CHA zeolite SiO₂ containing 2 –CF₂– linkages by PBE perturbation theory for the electronic part and Born charges, with r2SCAN-D4 force constants → ε_static 2.91